{"formula": "cubic Ca4S3O", "sg": "#221", "xc": "DFT-PBEsol", "remark": "doubtful: the cell and its end members may not have kept one structure", "mixing energy relative to CaS and CaO in the Fm-3m structure [meV/atom]": 179.2}